[r²SCAN] cubic Gd₃ZrO [Pm3̄m]: unit cell volume = 118.1 Å³, number of formula units Z = 1
[r²SCAN+rVV10] trigonal WSnSe₄ [P3m1]: unit cell volume (Z = 1) = 142.0 Å³
[GGA-PBEsol] TiNbMoCo [F-43m]: cell volume (16 atoms) = 231.8 Å³
[GGA-PBEsol] tetragonal Sc₃Ru₂Ga [P4/mmm]: unit-cell volume (Z = 1) = 100.2 Å³
[GGA-PBEsol] monoclinic TaNb₂Mo₈ [C2/m]: volume of the conventional unit cell = 348.9 Å³, number of atoms in the cell = 22, volume per atom = 15.86 Å³
[TM] tetragonal Ba₂Ir₄In₃Ga [P4̄m2]: unit-cell volume = 223.6 Å³, number of formula units Z = 1
[r²SCAN+rVV10] triclinic C₂₄H₂₆N₄O₁₄ [P1̄]: volume of the unit cell = 629.7 Å³, number of formula units Z = 1, volume per atom = 9.260 Å³
[r²SCAN] Ba3Lu2O5Te [P4/mmm]: unit cell volume (11 atoms) = 224.2 Å³, volume per atom = 20.38 Å³
[r²SCAN] cubic Co₂FeAl [Fm3̄m]: cell volume V (Z = 4) = 181.1 Å³
[r²SCAN] trigonal V₂Fe [P3̄m1]: unit cell volume (6 atoms) = 76.50 Å³, volume per atom = 12.75 Å³
[PET-OMat-S (machine-learned potential)] Na2Rb2SSe [P4mm]: cell volume V = 206.0 Å³, number of formula units Z = 1
[r²SCAN] orthorhombic Al₇Si₂N₉ [Pnma]: volume of the unit cell (Z = 4) = 771.1 Å³
[MACE-MPA-0 (machine-learned potential)] orthorhombic Zr₄N [Cmce]: unit cell volume = 387.9 Å³, number of atoms in the cell = 20
[r²SCAN+rVV10] RbNdTe4 [P4/nbm]: cell volume (12 atoms) = 435.4 Å³, volume per atom = 36.28 Å³
[r²SCAN] trigonal HfZr₃In₂C₂ [P3m1]: volume of the unit cell = 145.6 Å³, number of atoms in the cell = 8
[BLYP] Sr2HgSn [I4/mmm]: volume of the conventional unit cell (8 atoms) = 279.2 Å³
[GGA-PBEsol] famatinite-type Cu₃SbSe₄: unit cell volume (16 atoms) = 355.2 Å³
[r²SCAN+D3(BJ)] tetragonal Mo₃Pt₅ [P4/mmm]: unit cell volume (Z = 1) = 119.9 Å³
[HISS] hexagonal antiperovskite Ba3NSb [P63/mmc]: unit cell volume = 331.4 Å³, number of formula units Z = 2, volume per atom = 33.14 Å³
[DFT-LDA] PbSiAs2 [I-42d]: unit cell volume (Z = 4) = 375.4 Å³
[PET-OMat-S (machine-learned potential)] hexagonal GdCuO₂ [P6₃/mmc]: cell volume (Z = 2) = 130.4 Å³
[HSE] tetragonal palladium monoselenide [P4₂/mbc]: cell volume (Z = 24) = 956.2 Å³
[r²SCAN] monoclinic KIBr [C2/m]: cell volume = 533.3 Å³, number of formula units Z = 4
[HSE] monoclinic NaP₃O₈ [C2/m]: volume of the conventional unit cell (Z = 2) = 275.2 Å³
[PET-OMat-S (machine-learned potential)] monoclinic Na₂In₂S₃Te [C2]: conventional cell volume = 480.4 Å³, number of atoms in the cell = 16
[r²SCAN] tetragonal Ge₃Te [P4/mmm]: unit cell volume = 91.18 Å³, number of atoms in the cell = 4
[r²SCAN] SrNiGe [Pnma]: unit cell volume (Z = 4) = 270.2 Å³
[r²SCAN+rVV10] rhombohedral ScGaN₂ [R3m]: unit cell volume (hexagonal axes) = 155.1 Å³, number of atoms in the cell = 12, volume per atom = 12.92 Å³
[GGA-PBE] orthorhombic ZrTa₂Si₆ [C222]: unit cell volume = 274.7 Å³, number of formula units Z = 2, volume per atom = 15.26 Å³
[GGA-PBEsol] cubic MgHgAl₄O₈ [F4̄3m]: conventional cell volume (56 atoms) = 573.9 Å³
[PET-OMat-S (machine-learned potential)] tetragonal ScZn₂Ga [P4/mmm]: unit-cell volume = 67.72 Å³, number of formula units Z = 1, volume per atom = 16.93 Å³
[PET-OMAD-S+D3(BJ) (machine-learned potential)] trigonal TiSnS₃Se [P3m1]: volume of the unit cell (6 atoms) = 118.6 Å³